Calculated properties

Within r2SCAN, BEuS₄Sb (Pnma) is found to have a magnitude of CQ(Sb) of 376 MHz, a max. NQR freq. (Sb) of 109 MHz, a main component Vzz of the EFG tensor at B of 2.45 ×10²¹ V/m², a (Vxx − Vyy)/Vzz at the B site of 0.04, a magnitude of CQ(B) of 2.40 MHz and a max. NQR freq. (B) of 1.20 MHz.
As₂Bi₃In₇Sb₂ (R3m) was studied in HSE06, where its calculated band gap Eg equals 0.0 eV.
melilite-type Be₂GeO₇Y₂ was studied in r2SCAN, where its elastic tensor component C11 equals 292 GPa, its elastic tensor component C12 equals 126 GPa, its elastic tensor component C13 equals 91.1 GPa, its elastic tensor component C33 equals 289 GPa, its elastic tensor component C44 equals 76.5 GPa and its elastic tensor component C66 equals 105 GPa.
Hg2Cd3S4Se (R3m) (+1% biaxial strain in the (0001) plane) was studied in PBEsol, where its frequency of the lowest Γ-point optical mode (negative values denote imaginary frequencies) equals 21.07 1/cm.
Within r2SCAN+rVV10, CuPu₂RbSe₄ (Cmcm) is found to have a spacing between the uppermost valence band and the next one of like spin of 0.03 eV.
Within HSE06, arsenic impurity on the Si site at the Si(001)/SiO₂ interface, structural model including a dimer (1.69×10¹⁴ per cm²) (remark: an idealized interface; this method failed its lab check) is found to have a dopant segregation energy (interface minus Si bulk) of -0.09 eV.
Within r2SCAN, B₄Ca₂Ir₃Rh₃ (P2/m) (remark: metallic, and in good metals electrons carry most of the heat) is found to have a B/G of 1.79, a longitudinal acoustic velocity of 6.07 km/s, a shear sound velocity of 3.43 km/s, a vm of 3.82 km/s, a θ_Debye of 482 K and a minimum lattice thermal conductivity of 1.3 W/(m·K).
Within r2SCAN, inverse perovskite OSnYb₃ is found to have an imaginary part of the dielectric constant due to interband transitions at 0.5 eV of 21, an imaginary part of the dielectric constant due to interband transitions at 0.75 eV of 19, an imaginary part of the dielectric constant due to interband transitions at 1 eV of 16, an imaginary part of the dielectric constant due to interband transitions at 1.25 eV of 17, an imaginary part of the dielectric constant due to interband transitions at 1.5 eV of 17 and an imaginary part of the dielectric constant due to interband transitions at 2 eV of 11.
Within r2SCAN, KSc(CO3)2 (R-3) is found to have a calculated band gap Eg of 4.3 eV.
As₂BiHf₄P (P6̄m2) was studied in r2SCAN (remark: metallic, and in good metals electrons carry most of the heat), where its B/G equals 1.85, its longitudinal acoustic velocity equals 4.44 km/s, its shear sound velocity equals 2.49 km/s, its vm equals 2.77 km/s, its θ_Debye equals 301 K and its minimum lattice thermal conductivity equals 0.70 W/(m·K).
AlBaMg (I4/mmm) (-2% uniaxial strain along [110]) was studied in r2SCAN, where its frequency of the lowest Γ-point optical mode (negative values denote imaginary frequencies) equals 68.19 1/cm.
Ca₂Pd₁₅Sr₂ (R3̄m) was studied in r2SCAN, where its imaginary part of the dielectric constant due to interband transitions at 0.5 eV equals 61, its imaginary part of the dielectric constant due to interband transitions at 0.75 eV equals 53, its imaginary part of the dielectric constant due to interband transitions at 1 eV equals 41, its imaginary part of the dielectric constant due to interband transitions at 1.25 eV equals 29, its imaginary part of the dielectric constant due to interband transitions at 1.5 eV equals 22 and its imaginary part of the dielectric constant due to interband transitions at 2 eV equals 18.